Calculated properties

Q: What does r2SCAN+SOC give for LiAlSi (F-43m) (remark: The undoped crystal's own electrons and holes change the coefficient by 10 μV/K or more up to 10¹⁹ per cm³ at 600 K and up to 10²⁰ at 900 K, and the second set's often at heavier doping and lower temperature too. Those values hang on the gap, and on giving electrons and holes the same relaxation time. r2SCAN usually makes a gap too narrow. HSE06 gives these bands a gap of 0.47 eV)?
A: The undoped Seebeck coefficient at 300 K is 41 μV/K, the undoped Seebeck coefficient at 600 K is 42 μV/K and the undoped Seebeck coefficient at 900 K is 40 μV/K.

Q: What does r²SCAN give for Ba2ZrVS6 (Fm-3m)?
A: The μ_V is 1.08 Bohr magnetons and the μ_S is -0.04 Bohr magnetons.

Task: estimate the r²SCAN result for YCo3Ni2 (P6/mmm).
Answer: worst-axis ρ_0λ 11.6 ×10⁻¹⁶ Ω m² and degree of spin polarization of the current 41 %

Q: What does r²SCAN give for AgAlSeS (I212121)?
A: The elastic stiffness constant C11 is 78.0 GPa, the elastic stiffness constant C12 is 53.2 GPa, the elastic stiffness constant C13 is 53.4 GPa, the elastic stiffness constant C22 is 87.3 GPa, the elastic stiffness constant C23 is 56.3 GPa and the elastic stiffness constant C33 is 75.0 GPa.

Q: What does HSEsol give for a (100)-oriented surface of LaAg2Al2 (P4/nmm) (thickness t = 13.2 Å)?
A: The workfunction is 3.83 eV.

Q: What does BEEF-vdW give for Ag2BrCl (Cmmm)?
A: The calculated electronic band gap is 1.49 eV.

Q: What does r²SCAN give for ScNi4Be8 (I4/mmm)?
A: The atomic volume is 9.6 Å^3/atom.

Q: What does r²SCAN give for Zr2Cu3Al (P63/mmc)?
A: The closest Cu–Cu contact distance is 2.53 Å, the distance between the nearest copper and aluminum atoms is 2.54 Å and the distance between the nearest zirconium and copper atoms is 2.91 Å.

Q: What does r²SCAN give for a Si atom occupying a Ga lattice site (site 2 of 5) in In3Ga5P8 (Cm) (1 of 15 replaced) (remark: doubtful: the moment doesn't fit the electron count, so bands are partly filled on this k-mesh)?
A: The total spin moment m_s of the cell is 0.556 Bohr magnetons and the max. atomic spin moment m_s is 0.042 Bohr magnetons.

Task: estimate the r2SCAN+SOC result for ZnCr2GeO6 (R3).
Answer: spin magnetisation 0.71 T

Task: estimate the r²SCAN result for AgSnNb2S4 (P-3m1).
Answer: free-carrier plasma frequency 3.41 eV, v_F,rms 6.31 ×10⁵ m/s, resistivity–mean free path product (ρλ) 32.1 ×10⁻¹⁶ Ω m², smallest intraband plasma frequency 1.65 eV, maximum plasma energy ħω_p 4.01 eV and ρλ product along the best axis 24.2 ×10⁻¹⁶ Ω m²

Task: estimate the r²SCAN result for Hf2Cr3Ir (P63/mmc).
Answer: reflectance (λ = 450 nm) 56 %, reflectance (λ = 550 nm) 56 %, reflectance (λ = 633 nm) 57 % and reflectance (λ = 650 nm) 57 %

Task: estimate the HSE06+SOC result for electrons in K3Rh(C2O4)2Cl2·4H2O (C2/m) (remark: The electrons are so heavy that they may hop rather than move in bands, which the calculation assumes).
Answer: 900 K Seebeck coefficient when doped to 1e+18 carriers per cubic centimeter -745 μV/K, 900 K Seebeck coefficient when doped to 1e+19 carriers per cubic centimeter -546 μV/K, 900 K Seebeck coefficient when doped to 1e+20 carriers per cubic centimeter -346 μV/K and 900 K Seebeck coefficient when doped to 1e+21 carriers per cubic centimeter -132 μV/K

Q: What does HSE06+D3(BJ) give for a neutral interstitial O atom in In7GaSe7S (Pm) (periodic cell with 32 atoms)?
A: The calculated widest band gap in the vicinity of the Fermi level is 1.399 eV and the calculated highest occupied to lowest unoccupied eigenvalue gap is 1.399 eV.

Q: What does r²SCAN give for Nb6NiAl2 (P-62m)?
A: The optical dielectric constant (real part, 633 nm) is 1.1 and the ε″(633 nm) is 30.

Task: estimate the r2SCAN with HSE06 band edges result for Al on Mg's site in Mg5Se4S (Immm) (site 2a at 0 0 0) (remark: further charges may be stable).
Answer: number of singly occupied orbitals in the +1 charge state 0.00 and number of singly occupied orbitals in the 0 charge state 1